Calculated properties

At the DFT (r2SCAN) level, monoclinic rubidium molybdate (Rb2MoO4) shows a vibrational entropy at 50 K of 37.1 J/(mol K), a vibrational entropy at 100 K of 90.3 J/(mol K), a vibrational entropy at 200 K of 166.6 J/(mol K), a vibrational entropy at 298 K of 219.8 J/(mol K), a vibrational entropy at 600 K of 326.9 J/(mol K) and a vibrational entropy at 1000 K of 411.6 J/(mol K).
At the DFT (r2SCAN) level, GeSi [P$\bar{6}$m2, #187] shows a vibrational entropy at 50 K of 3.8 J/(mol K), a vibrational entropy at 100 K of 13.6 J/(mol K), a vibrational entropy at 200 K of 33.6 J/(mol K), a vibrational entropy at 298 K of 49.4 J/(mol K), a vibrational entropy at 600 K of 81.6 J/(mol K) and a vibrational entropy at 1000 K of 106.4 J/(mol K).
At the DFT (r2SCAN) level, W5Si3 [I4/mcm] shows a vibrational entropy at 50 K of 18.4 J/(mol K), a vibrational entropy at 100 K of 71.2 J/(mol K), a vibrational entropy at 200 K of 163.2 J/(mol K), a vibrational entropy at 298 K of 231.2 J/(mol K), a vibrational entropy at 600 K of 361.6 J/(mol K) and a vibrational entropy at 1000 K of 461.6 J/(mol K). As measured, it has a standard entropy of 54.9 cal/(mol K) (298 K).
At the DFT (r2SCAN) level, La$_2$SnO$_5$ [Pnma, #62] shows a vibrational entropy at 50 K of 19.2 J/(mol K), a vibrational entropy at 100 K of 56.8 J/(mol K), a vibrational entropy at 200 K of 132.0 J/(mol K), a vibrational entropy at 298 K of 192.8 J/(mol K), a vibrational entropy at 600 K of 317.6 J/(mol K) and a vibrational entropy at 1000 K of 416.0 J/(mol K).
According to r2SCAN+rVV10, rhombohedral Bi2Te3 [R-3m] has a vibrational entropy at 50 K of 55.5 J/(mol K), a vibrational entropy at 100 K of 122.5 J/(mol K), a vibrational entropy at 200 K of 203.0 J/(mol K), a vibrational entropy at 298 K of 251.5 J/(mol K), a vibrational entropy at 600 K of 338.0 J/(mol K) and a vibrational entropy at 1000 K of 401.5 J/(mol K). Measurements on Bi2Te3 (R-3m) find a standard entropy of 260.9 J/(mol K) (298 K).
At the r2SCAN+rVV10 level, VO$_3$ [C2/m, #12] shows a vibrational entropy at 50 K of 9.2 J/(mol K), a vibrational entropy at 100 K of 26.4 J/(mol K), a vibrational entropy at 200 K of 58.8 J/(mol K), a vibrational entropy at 298 K of 84.8 J/(mol K), a vibrational entropy at 600 K of 142.0 J/(mol K) and a vibrational entropy at 1000 K of 189.2 J/(mol K).
According to DFT (r2SCAN), rock-salt SnAs [Fm-3m] has a vibrational entropy at 50 K of 12.0 J/(mol K), a vibrational entropy at 100 K of 34.8 J/(mol K), a vibrational entropy at 200 K of 65.6 J/(mol K), a vibrational entropy at 298 K of 84.8 J/(mol K), a vibrational entropy at 600 K of 119.2 J/(mol K) and a vibrational entropy at 1000 K of 144.6 J/(mol K).
According to r2SCAN+rVV10, KPb$_2$I$_5$ [I4/mcm, #140] has a vibrational entropy at 50 K of 128.0 J/(mol K), a vibrational entropy at 100 K of 245.6 J/(mol K), a vibrational entropy at 200 K of 377.6 J/(mol K), a vibrational entropy at 298 K of 456.0 J/(mol K), a vibrational entropy at 600 K of 595.2 J/(mol K) and a vibrational entropy at 1000 K of 696.8 J/(mol K).
At the r2SCAN+U level, iron vanadate-II (FeVO4) shows a vibrational entropy at 50 K of 4.2 J/(mol K), a vibrational entropy at 100 K of 21.0 J/(mol K), a vibrational entropy at 200 K of 65.4 J/(mol K), a vibrational entropy at 298 K of 104.4 J/(mol K), a vibrational entropy at 600 K of 191.4 J/(mol K) and a vibrational entropy at 1000 K of 263.4 J/(mol K).
According to DFT (r2SCAN), zircon gadolinium vanadate (GdVO4) has a vibrational entropy at 50 K of 8.4 J/(mol K), a vibrational entropy at 100 K of 32.4 J/(mol K), a vibrational entropy at 200 K of 82.8 J/(mol K), a vibrational entropy at 298 K of 123.0 J/(mol K), a vibrational entropy at 600 K of 211.2 J/(mol K) and a vibrational entropy at 1000 K of 283.2 J/(mol K).
At the r2SCAN+U level, glaserite-type Na$_3$Fe(PO$_4$)$_2$ shows a vibrational entropy at 50 K of 17 J/(mol K), a vibrational entropy at 100 K of 66 J/(mol K), a vibrational entropy at 200 K of 174 J/(mol K), a vibrational entropy at 298 K of 263 J/(mol K), a vibrational entropy at 600 K of 459 J/(mol K) and a vibrational entropy at 1000 K of 624 J/(mol K).
At the DFT (r2SCAN) level, CaHfO3 [R-3] shows a vibrational entropy at 50 K of 6.0 J/(mol K), a vibrational entropy at 100 K of 23.5 J/(mol K), a vibrational entropy at 200 K of 64.5 J/(mol K), a vibrational entropy at 298 K of 100.0 J/(mol K), a vibrational entropy at 600 K of 176.0 J/(mol K) and a vibrational entropy at 1000 K of 237.0 J/(mol K). As measured, CaHfO3 (Pnma) has a standard entropy of 100.5 J/(mol K) (298 K).